When hcp Zn (P63/mmc) is calculated with vdW-DF2 (remark: it relaxed far from the starting structure), the modulus of elasticity in shear (isotropic) is 13.5 GPa, the isotropic Young's modulus is 34.9 GPa, the orientation-averaged Poisson's ratio is 0.286, the elastic tensor component C11 is 94.9 GPa, the elastic tensor component C12 is 32.0 GPa and the elastic tensor component C13 is 11.2 GPa. As measured, Zn (P63/mmc) has a shear modulus of 37.3 GPa (hcp), a Young's modulus of 104.5 GPa (hcp), a Poisson's ratio of 0.25 (rolled), a C11 of 161 GPa (hexagonal, single crystal, 298 K, adiabatic), a C12 of 34.2 GPa (hcp, single crystal, 298 K) and a C13 of 50.8 GPa (hcp, single crystal, 298 K). When KPu2F6 (I4/mmm) is calculated with r²SCAN+U, the NN Pu–F separation is 2.39 angstrom and the NN K–F separation is 2.69 angstrom. We ran r²SCAN on ScNi2Pt2Au (Imm2) and found that its density of states within about 0.4 eV of the Fermi energy is 0.768 states/eV per atom. We ran r²SCAN shifted to the HSE06 gap on Na4Y3InO8 (R-3m) and found that its direct optical absorption onset E_onset at 1 μm⁻¹ is 4.62 eV, its calculated absorption onset relative to the band gap is 0.14 eV, its direct optical absorption onset E_onset at 10 μm⁻¹ is 5.48 eV, its linear absorption coefficient (direct transitions, 589 nm) is 0.00 per μm and its photovoltaic efficiency limit of a 0.5 μm film from direct optical transitions is 0.0 %. When wurtzite-stannite Cu2MgSiSe4 is calculated with r²SCAN with the gap of HSE06, with independent particles, the optical constant k of the film at 193 nm is 1.36 and the refractive index n of the film at 193 nm is 2.66. We ran r²SCAN on La5Sn3P (P63/mcm) and found that its average Bader charge of La is 1.43 e, its average Bader charge of Sn is -1.82 e and its average Bader charge of P is -1.69 e. We ran r²SCAN on Cu2Al2Se3S (C2) and found that its K_0 is 76 GPa. We ran r²SCAN+rVV10 shifted to the HSE06 gap on C16H18N2O3S (P-1) and found that its refractive index n (λ → ∞) is 1.77, its electronic dielectric constant is 3.14, its n(589 nm) is 1.82, its long-wavelength birefringence is 0.313, its refractive-index anisotropy at 589 nm is 0.369 and its reciprocal dispersive power is 19.